Computed values

- NbRhPtZn (space group #119): DFT-r2SCAN absorption cross section per unit volume of a small sphere in water from 400 to 700 nm 8.3 μm²/μm³, absorption cross section per unit volume of a small sphere in water from 700 to 1350 nm 4.2 μm²/μm³